[GFN1-xTB (tight binding)] Hf2TaSi9C12 [P31m]: volume of the conventional unit cell = 297.2 Å³, number of formula units Z = 1
[BLYP] Ti2AlC MAX phase: volume of the conventional unit cell = 117.0 Å³, number of atoms in the cell = 8